Simulation summary

orthorhombic FeS (Cmc2₁, No. 36) (start: r²SCAN) was studied in spin-polarised G₀W₀@r2SCAN (with r2SCAN+U's spin-orbit coupling added), where its band gap by G0W0 from r2SCAN with spin-orbit coupling equals 0.92 eV, its splitting of the conduction edge between the spins by G0W0 from r2SCAN with spin-orbit coupling equals 0.00 eV and its margin from the conduction edge up to the lowest empty d level by G0W0 from r2SCAN with spin-orbit coupling equals 0.00 eV.